Simulation summary

compound; symmetry; theory; result
SrCa2F6; P-3m1; r2SCAN+rVV10; "volume of the conventional unit cell (9 atoms) 127.2 Å³; volume per atom 14.13 Å³"
3R-niobium(IV) selenide; -; optB86b-vdW; unit cell volume (hexagonal axes, 9 atoms) 196.7 Å³
Ni5Zn4Ga; P4/m; DFT-PBE; unit-cell volume (10 atoms) 121.8 Å³
MgAg2In; Fm-3m; DFT-PBEsol; "unit cell volume 292.2 Å³; number of atoms in the cell 16"